First-principles data

formula	symmetry	method	result
La2Pt4Ge3P	Pm	DFT-r2SCAN	Im ε_inter at ħω = 0.5 eV 59; Im ε_inter at ħω = 0.75 eV 39; Im ε_inter at ħω = 1 eV 22; Im ε_inter at ħω = 1.25 eV 20; Im ε_inter at ħω = 1.5 eV 18; Im ε_inter at ħω = 2 eV 11
Mg5Pd6Ga	Immm	DFT-r2SCAN	Im ε_inter at ħω = 3 eV 6.0; Im ε_inter at ħω = 5 eV 4.9
Ba2AgIn	P21/m	DFT-r2SCAN	Im ε_inter at ħω = 3 eV 7.6; Im ε_inter at ħω = 5 eV 3.0
hexagonal La2Rh12Si7	P-6	DFT-r2SCAN	Im ε_inter at ħω = 3 eV 13; Im ε_inter at ħω = 5 eV 8.0
Fe4Ni3Si	Immm	DFT-r2SCAN	Im ε_inter at ħω = 3 eV 14; Im ε_inter at ħω = 5 eV 6.5
tetragonal Ba2Sc2Bi2P	I4/mmm	r2SCAN+rVV10	Im ε_inter at ħω = 3 eV 11; Im ε_inter at ħω = 5 eV 7.0
orthorhombic YCoGe3	Cmmm	DFT-r2SCAN	Im ε_inter at ħω = 3 eV 15; Im ε_inter at ħω = 5 eV 12
orthorhombic AgNbS3	Cmcm	DFT-r2SCAN	Im ε_inter at ħω = 3 eV 13; Im ε_inter at ħω = 5 eV 11
CaMn7O12	Im-3	r2SCAN+U	Im ε_inter at ħω = 0.5 eV 7.8; Im ε_inter at ħω = 0.75 eV 9.3; Im ε_inter at ħω = 1 eV 7.9; Im ε_inter at ħω = 1.25 eV 4.5; Im ε_inter at ħω = 1.5 eV 2.7; Im ε_inter at ħω = 2 eV 2.4
monoclinic Ba3RhC4	C2/m	DFT-r2SCAN	Im ε_inter at ħω = 0.5 eV 5.3; Im ε_inter at ħω = 0.75 eV 1.3; Im ε_inter at ħω = 1 eV 1.9; Im ε_inter at ħω = 1.25 eV 4.2; Im ε_inter at ħω = 1.5 eV 6.3; Im ε_inter at ħω = 2 eV 10
Sc5NiPd2	Pbam	DFT-r2SCAN	Im ε_inter at ħω = 3 eV 11; Im ε_inter at ħω = 5 eV 7.3
hexagonal Ba2Zn2GeSi	P-6m2	DFT-r2SCAN	Im ε_inter at ħω = 3 eV 13; Im ε_inter at ħω = 5 eV 7.2